Computed values

With PET-MAD-S 1.6 (machine-learned potential), we obtain for Au3Sn (Fm-3m) an elastic constant C11 of 84.03 GPa, an elastic constant C12 of 108.0 GPa and an elastic constant C44 of 13.77 GPa. With B3LYP, we obtain for C16 CuAl2 (remark: from a calculation that gave no moduli) an elastic constant C11 of 179 GPa, an elastic constant C12 of 41.3 GPa, an elastic constant C13 of 48.2 GPa, an elastic constant C33 of 165 GPa, an elastic constant C44 of -19.6 GPa and an elastic constant C66 of 44.6 GPa. Calculations on tetragonal Pd5Zn4Al (No. 123) with PET-OMat-S (machine-learned potential) yield an elastic constant C11 of 135.2 GPa, an elastic constant C12 of 154.1 GPa, an elastic constant C13 of 127.2 GPa, an elastic constant C33 of 167.5 GPa and an elastic constant C44 of 67.60 GPa. With MACE-MPA-0 (machine-learned potential), we obtain for tetragonal IrPdGe (No. 129) an elastic constant C11 of 186.1 GPa, an elastic constant C12 of 127.5 GPa, an elastic constant C13 of 121.2 GPa, an elastic constant C33 of 220.1 GPa and an elastic constant C44 of -18.41 GPa. Calculations on tetragonal La2SrIn (No. 123) with HSE06 (remark: doubtful: the cell is unstable against strain in DFT) yield an elastic constant C11 of 2.15 GPa, an elastic constant C12 of 68.67 GPa, an elastic constant C13 of 19.38 GPa, an elastic constant C33 of 16.30 GPa and an elastic constant C44 of 19.01 GPa. Calculations on cubic Ni3Si (No. 225) with r2SCAN (remark: doubtful: the cell is unstable against strain in DFT) yield an elastic constant C11 of 220.5 GPa, an elastic constant C12 of 240.8 GPa and an elastic constant C44 of 129.5 GPa. With PBEsol, we obtain for trigonal ScBN2 (No. 156) (remark: doubtful: the cell is unstable against strain in DFT) an elastic constant C11 of -222.5 GPa, an elastic constant C12 of 535.6 GPa, an elastic constant C13 of 150.1 GPa, an elastic constant C33 of 415.3 GPa and an elastic constant C44 of -125.0 GPa. When Fe3Si (Fm-3m) is measured, the C11 is 232 GPa (single crystal, 293 K, ultrasonic), the C12 is 156 GPa (single crystal, 293 K, ultrasonic) and the C44 is 135 GPa (single crystal, 293 K, ultrasonic). Calculations on cubic Fe3Si (No. 225) with r2SCAN0 (remark: in the listed cell's axes, as a mean over any domains of the calculated R-3m structure) yield an elastic constant C11 of 198 GPa, an elastic constant C12 of 112 GPa, an elastic constant C13 of 112 GPa, an elastic constant C33 of 198 GPa, an elastic constant C44 of 137 GPa and an elastic constant C66 of 137 GPa.